Simulation summary

CuNiTeO₆ in P4₂nm, tetragonal by r2SCAN+U => ΔH_f -0.90 eV atom⁻¹
CsO₂I in C2/c, monoclinic by AM05 (remark: doubtful: it includes the strain energy of another functional's geometry) => ΔH_f -0.79 eV atom⁻¹
ZrNbAlC in P6₃mc, hexagonal by r²SCAN => ΔH_f -0.70 eV atom⁻¹
Ta9W in P21/m by r²SCAN => ΔH_f -0.02 eV atom⁻¹